According to r2SCAN, lanthanum(III) tungstate (La2W3O12) in C2/c, #15 has a distance to the next valence band of 0.00 eV. At the r2SCAN level, AlVNb in Imma, #74 shows a formation energy of -0.25 eV/atom. According to r²SCAN+U, PuRbCs2F6 in Fm-3m, #225 has an energy above hull of 37 meV/atom and a density of 4.91 g/cm³. At the r²SCAN+rVV10 shifted to the HSE06 gap level, Au3Rb2FrSb2 in R-3m, #166 shows a computed onset above band gap of 0.27 eV, an onset of direct absorption at 10 per μm of 2.23 eV, a direct absorption at 589 nm of 4.2 per μm and an efficiency of an ideal solar cell 0.5 μm thick by direct absorption of 23.3 %. At the r2SCAN level, amorphous In2O3-WO3-Al2O3 (molar ratio 77.3:18.2:4.5) (remark: a learned potential made the glass) shows a static dielectric constant of 16.469. At the PBEsol+DMFT level, NbHfCS in P63mc, #186 shows a largest lasting moment of a d shell in the paramagnet of 0.106 μB, a largest instantaneous moment of a d shell of 1.683 μB and a mass enhancement of the quasiparticles of 1.073. At the r²SCAN+rVV10 level, Rh2SbTe6 in Pbca shows a formation energy of -0.25 eV/atom. At the r2SCAN level, Mg5Rh6Zn in Immm shows a formation energy of -0.46 eV/atom.